Computed values

According to r²SCAN, Al1 Ge1 Hf4 (I422) has a lightness (L*) of 73, a redness (a*) of 2, a yellowness (b*) of -1 and a C* of 2.